We ran DFT-r2SCAN on cubic antiperovskite Mg₃NSb and found that its cell volume is 81.95 Å³ and its number of formula units Z is 1.
When Au₉Sn [No. 12] is calculated with PET-OMat-S (machine-learned potential), the cell volume is 371.1 Å³ and the number of formula units Z is 2.
When anatase-type O₂Zr [No. 141] is calculated with PET-OMat-S+D3(BJ) (machine-learned potential), the cell volume is 172.6 Å³, the number of atoms in the cell is 12 and the volume per atom is 14.39 Å³.
We ran DFT-PBE on AuPtSn₈ [No. 21] and found that its cell volume is 512.6 Å³, its number of formula units Z is 2 and its volume per atom is 25.63 Å³.
When I₄MgZn [No. 10] is calculated with rev-vdW-DF2, the cell volume is 198.5 Å³ and the number of formula units Z is 1.
We ran DFT-PBEsol on Ce₂O₆Zr [No. 164] and found that its cell volume is 111.1 Å³ and its number of atoms in the cell is 9.
We ran r2SCAN+rVV10 on TlTbTe2 [R-3m] and found that its cell volume (hexagonal axes, 12 atoms) is 412.1 Å³ and its volume per atom is 34.34 Å³.
When Ni₂Se₂TeV [No. 11] is calculated with r2SCAN+rVV10, the cell volume is 241.8 Å³, the number of formula units Z is 2 and the volume per atom is 20.15 Å³.
When Cr5Ge3 [I4/mcm] is calculated with vdW-DF2, the cell volume (Z = 4) is 457.9 Å³ and the volume per atom is 14.31 Å³.
We ran AM05 on GeInIr₂ [No. 123] and found that its cell volume is 61.36 Å³, its number of formula units Z is 1 and its volume per atom is 15.34 Å³.
We ran DFT-r2SCAN on Cu₄La₃Mg₇ [No. 12] and found that its cell volume is 629.4 Å³, its number of formula units Z is 2 and its volume per atom is 22.48 Å³.
We ran DFT (LDA) on CuGaMg [No. 107] and found that its cell volume (Z = 2) is 89.66 Å³.